Y$_3$Pt$_4$Ge$_2$ in C2/m; r²SCAN; d$_{NN}$(Pt–Ge): 2.48 Å; d$_{NN}$(Y–Pt): 2.94 Å
Ba$_4$SnF$_{10}$ in I4/m; r²SCAN; percent change in lattice parameter a per 1% change in volume: 0.34; percent c-axis strain at 1% volumetric strain: 0.33
Ti2NiZn2 in P4/nmm; r²SCAN; stiffness coefficient c$_{11}$: 181 GPa; stiffness coefficient c$_{12}$: 97.3 GPa; stiffness coefficient c$_{13}$: 110 GPa; stiffness coefficient c$_{33}$: 161 GPa; stiffness coefficient c$_{44}$: 92.6 GPa; stiffness coefficient c$_{66}$: 80.6 GPa
C$_{10}$H$_{12}$CuN$_6$S$_2$ in P2$_1$/c; r2SCAN+rVV10 shifted to the HSE06 gap; threshold energy for direct absorption of 1 per micrometer: 3.80 eV; computed E$_{onset}$ − E$_g$: 0.42 eV; threshold energy for direct absorption of 10 per micrometer: 3.87 eV; direct optical absorption coefficient α at λ = 589 nm: 0.00 per μm; ideal solar cell efficiency for a 0.5 μm thick absorber with direct absorption only: 0.6 %
In$_{0.1875}$Al$_{0.125}$Ga$_{0.6875}$As/In$_x$Ga$_{1-x}$As (x = 0.125) on In$_{0.125}$Al$_{0.875}$As(001); HSE06 + SOC; ΔE$_c$ (second layer relative to the first layer): -0.0983 eV; ΔE$_v$ (first layer relative to the second layer): -0.0619 eV; computed band gap E$_g$ of the first layer: 1.18 eV; computed band gap E$_g$ of the second layer: 1.02 eV
amorphous Al32Hf24Sc22Si22 oxide; r2SCAN+rVV10 (remark: a learned potential made the glass); mass density: 4.827 g/cc; elastic modulus (E): 122.435 GPa; average cation coordination number: 5.122; mean bond distance: 1.940 Å; formation energy: -3.392 eV per atom
SrCuZn$_2$F$_8$ in Cmmm; r²SCAN; energy above the hull (EAH): 93 meV per atom; cohesive energy per atom: 4.04 eV per atom; ρ: 4.50 g/cc
antiperovskite Ca$_3$BiN in Pm$\bar{3}$m, electrons; r2SCAN + SOC (remark: The undoped crystal's own electrons and holes change the coefficient by 10 μV/K or more up to 10¹⁸ per cm³ at 600 K and up to 10¹⁹ at 900 K, and the second set's often at heavier doping and lower temperature too. Those values, of which some even have their sign reversed, hang on the gap, and on giving electrons and holes the same relaxation time. r2SCAN usually makes a gap too narrow. HSE06 gives these bands a gap of 0.63 eV); S (300 K, doping 1e+18 cm⁻³): -396 μV K⁻¹; S (300 K, doping 1e+19 cm⁻³): -209 μV K⁻¹; S (300 K, doping 1e+20 cm⁻³): -74 μV K⁻¹; S (300 K, doping 1e+21 cm⁻³): -23 μV K⁻¹
ZrTa in P4/nmm, in the unit cell of ZrMo; GGA-PBEsol; D(E) averaged from about 0.2 eV below to about 0.2 eV above E$_F$: 1.257 states/eV per atom; average Fermi velocity: 4.374 10⁵ m/s; Drude ħω_p (rms average over x, y and z): 6.625 eV; free-carrier plasma energy in the ab plane: 7.137 eV; Drude ħω_p (c-axis component): 5.457 eV; mean ρ$_0$ × λ over crystal directions: 5.794 10⁻¹⁶ Ω m²
Sr$_3$SiO$_5$(101)/InGaO$_3$(10$\bar{1}$2) heterointerface; r2SCAN+rVV10 with HSE06 band edges; ΔE$_v$ (film relative to the substrate): 0.95 eV; ΔE$_c$ (film relative to the substrate): 3.26 eV
ScInSe$_2$ in R3m; r2SCAN+rVV10 shifted to the HSE06 gap; computed E$_{onset}$ − E$_g$: 1.79 eV; threshold energy for direct absorption of 10 per micrometer: 2.33 eV; direct optical absorption coefficient α at λ = 589 nm: 0.60 per μm; ideal solar cell efficiency for a 0.5 μm thick absorber with direct absorption only: 1.3 %
Cu$_2$MgI$_4$ in P$\bar{4}$2m; r2SCAN+rVV10; number of 3d electrons per copper atom in filled states: 9.9; occupied Cu 3d band center relative to the valence band maximum: -1.19 eV; number of 5p electrons per iodine atom in filled states: 5.5; occupied I 5p band center relative to the valence band maximum: -3.17 eV
CaPd3Ga2 in P6/mmm; r²SCAN; imaginary part of the dielectric constant due to interband transitions at 3 eV: 5.6; imaginary part of the dielectric constant due to interband transitions at 5 eV: 5.0
Y2GeSe in I41/amd; r2SCAN+rVV10; average partial charge on yttrium by Bader partitioning: 1.75 e; average partial charge on germanium by Bader partitioning: -2.01 e; average partial charge on selenium by Bader partitioning: -1.50 e
Ga$_3$VO$_7$ in R3m, 300 K; r²SCAN; percentage ratio of third-order to harmonic forces under classical thermal sampling: 14; Γ$_{4ph}$ as a percentage of Γ$_{total}$ for heat-carrying phonons: 31; coherence contribution to lattice thermal conductivity in percent: 12
RhCo$_7$ in P$\bar{6}$m2; HSE; formation energy: -0.10 eV per atom
Hg4SSe3 in R-3m; HSE; formation energy: -0.07 eV per atom
Ce$_3$NiPt$_2$InSn$_2$ in Amm2; r²SCAN; In quadrupolar coupling magnitude: 87.7 MHz; highest NQR transition frequency for In: 14.6 MHz; EFG V$_{zz}$ (Sn): 10.1 ×10²¹ V/m²; electric field gradient asymmetry η at the tin nucleus: 0.87
Sc3Si5 on ZnO(10-10); r²SCAN; interface energy E$_{int}$: -3.82 J m-2
BiV$_3$O$_9$ in C222$_1$, electrons; r2SCAN + SOC (remark: The electrons are so heavy that they may hop rather than move in bands, which the calculation assumes); S (600 K, doping 1e+18 cm⁻³): -759 μV K⁻¹; S (600 K, doping 1e+19 cm⁻³): -561 μV K⁻¹; S (600 K, doping 1e+20 cm⁻³): -362 μV K⁻¹; S (600 K, doping 1e+21 cm⁻³): -160 μV K⁻¹
Sr$_x$Pb$_{1-x}$TiO$_3$ (x = 0.5)/Ba$_x$Pb$_{1-x}$TiO$_3$ (x = 0.5) on Ba$_{0.5}$Pb$_{0.5}$TiO$_3$(001); a dielectric-dependent hybrid + SOC; ΔE$_v$ (first layer relative to the second layer): 0.131 eV; computed band gap E$_g$ of the first layer: 2.604 eV; computed band gap E$_g$ of the second layer: 2.553 eV
HfP2S6 in Fdd2; r²SCAN; net magnetization: 0.00 μB per atom
Zn$_3$Mo$_2$O$_9$ in P2$_1$/m; r²SCAN; ρ: 4.31 g/cc; E$_{compound}$ − E$_{competing}$ phases: 8 meV per atom; cohesive energy per atom: 4.87 eV per atom
Sc$_3$Ni$_5$B$_2$ in P4/mbm; r²SCAN; computed bandgap: 0.00 eV
Ca$_2$HfTaP$_4$ in P2/m; r²SCAN; V/N: 20.0 A^3/atom
Sc$_2$In$_2$N$_3$ in P3m1; r²SCAN; net magnetization: 0.00 μB per atom
monoclinic Rb$_2$MoO$_4$; r²SCAN; average electron effective mass: 3.10 m₀
TiO$_2$–SiO$_2$–La$_2$O$_3$ glass (67.4 mol% TiO$_2$, 25.7 mol% SiO$_2$, 7 mol% La$_2$O$_3$); r2SCAN+rVV10 (remark: a learned potential made the glass); mass density: 3.91 g/cc
In$_{0.9375}$Ga$_{0.0625}$As$_{0.25}$P$_{0.75}$/InP on InP(001); HSE06 + SOC; ΔE$_c$ (second layer relative to the first layer): 0.115 eV; ΔE$_v$ (first layer relative to the second layer): 0.157 eV; computed band gap E$_g$ of the first layer: 1.113 eV; computed band gap E$_g$ of the second layer: 1.384 eV
Ga$_2$GeO$_4$F$_2$ in Pnma; r²SCAN; vibrational Helmholtz free energy at 50 K: 72 meV per atom; vibrational Helmholtz free energy at 100 K: 71 meV per atom; vibrational Helmholtz free energy at 200 K: 64 meV per atom; vibrational Helmholtz free energy at 298 K: 49 meV per atom; vibrational Helmholtz free energy at 600 K: -30 meV per atom; vibrational Helmholtz free energy at 1000 K: -189 meV per atom
Y$_3$Ni$_2$IrIn$_3$ in P$\bar{6}$2m; r²SCAN; imaginary part of the dielectric constant due to interband transitions at 3 eV: 11; imaginary part of the dielectric constant due to interband transitions at 5 eV: 7.1
Ag$_2$CdSiS$_3$Te in Pc; HSE; formation energy: -0.47 eV per atom